Calculated properties

crystal & space group & system & functional & binding energy Eb of one inserted C atom [eV] & relaxation volume Ω_rel of an interstitial carbon atom [Å^3] & change in total cell magnetisation on addition of one carbon atom [Bohr magnetons] \\
\hline
strontium bismuth oxide (Sr4Bi6O19) & I23, cubic & carbon in an interstitial position & r²SCAN & 3.24 & 37.3 & 0.00 \\
ordered TiGe0.5Si1.5 & C222_1, orthorhombic & carbon in an interstitial position & r²SCAN & -2.28 & 10.1 & 0.00 \\
intermetallic Zr3Ni6Al2 & Im-3m, cubic & carbon in an interstitial position & r²SCAN & 2.17 & -0.1 & 0.00 \\